Calculated properties

r2SCAN shifted to the HSE06 gap+SOC gives Tl2CuAuCl6 in I4/mmm a static refractive index n(0) of 4.07, a high-frequency dielectric constant ε_∞ of 16.6, a long-wavelength birefringence of 2.463, a 589 nm birefringence of 1.808, a direct optical absorption onset E_onset at 1 μm⁻¹ of 0.62 eV and a computed offset of the absorption onset above the band gap of 0.12 eV.